[r²SCAN] tetragonal Am2O2Po (I4/mmm, No. 139): net magnetic moment = 12.0 μB per formula unit
[r²SCAN+rVV10] LaBiPo (P4/nmm): net magnetic moment = 0.00 μB per formula unit
[r²SCAN+U] orthorhombic MnO9P3Rb (Pnma, No. 62): net magnetic moment = 0.00 μB per formula unit
[r²SCAN] orthorhombic AgFeLi4O4 (Aea2, No. 41) (remark: another spin order may be lower): net magnetic moment = 5.0 μB per formula unit
[GGA-PBEsol] tetragonal Co3Lu5 (P4/ncc, No. 130): net magnetic moment = 0.00 μB per formula unit
[PBE+U] hexagonal Cr3MnO8Zn (P63mc, No. 186) (remark: another spin order may be lower): net magnetic moment = 11.00 μB per formula unit
[GGA-PBE] rhombohedral EuLiO2 (R-3m, No. 166) (remark: another spin order may be lower): net magnetic moment = 6.0 μB per formula unit
[SOGGA] Heusler Co2MnGa (Fm-3m) (remark: doubtful: the result may owe much to the strain of another method's geometry): net magnetic moment = 4.10 μB per formula unit
[HSE] rhombohedral MoNi4 (R-3m, No. 166) (remark: doubtful: the cell isn't fully relaxed; another spin order may be lower): net magnetic moment = 3.39 μB per formula unit
[r²SCAN] ScZr3B8 (P6/mmm): net magnetic moment = 0.00 μB per formula unit
[GGA-PBEsol] trigonal AgCo5Ni4 (P3m1, No. 156) (remark: another spin order may be lower): net magnetic moment = 10.91 μB per formula unit
[r²SCAN+U+rVV10] tetragonal BrCs2I5Mo (I4mm, No. 107): net magnetic moment = 0.00 μB per formula unit
[r²SCAN] triclinic Hf15O32Sn (P1, No. 1): net magnetic moment = 0.00 μB per formula unit
[LAK] orthorhombic B2Mn2Pt (Cmmm, No. 65) (remark: other calculations of this phase find no net moment): net magnetic moment = 7.17 μB per formula unit
[rev-vdW-DF2] rhombohedral Pt11S24Si (R-3, No. 148): net magnetic moment = 0.00 μB per formula unit
[r²SCAN] Y4MgNi2In (Amm2) (remark: the magnetic order is undecided): net magnetic moment = 0.00 μB per formula unit